Computed values

According to r2SCAN+rVV10, rhombohedral BaCuH [No. 166] has a volume of the conventional unit cell (hexagonal axes, 18 atoms) of 398.5 Å³.